Zr2N in P4_2/mnm, no. 136 was studied in r²SCAN, where its unit cell volume (6 atoms) equals 96.84 Å³. Within DFT-LDA, Y2C3N6 in C2/m, no. 12 is found to have a unit cell volume (Z = 2) of 265.0 Å³. Y2Sc5InN8 in Cmmm, no. 65 was studied in DFT-LDA, where its unit cell volume (32 atoms) equals 380.8 Å³. Within DFT-LDA, KNaIn2Si2 in P4mm, no. 99 is found to have a unit cell volume of 149.2 Å³ and a number of atoms in the cell of 6.